Na3Mg6Al(PO4)6 [R-3c]
functional: r²SCAN
formation energy from the elements: -2.73 eV/atom

Mg2Pd3In [P-3m1]
functional: r²SCAN
abs. cross section per particle volume (small sphere in water, 400–700 nm): 39 μm²/μm³
abs. cross section per particle volume (small sphere in water, 700–1350 nm): 1.9 μm²/μm³

RuRhAl2 [P4/mmm]
functional: r²SCAN
cell volume per atom: 13.2 Å3/atom

ZnFeSnO4 [Imma], (011) surface, ending in half a plane of Sn over Zn
functional: r²SCAN
average surface stress (fxx + fyy)/2 (positive in tension): -0.6 N/m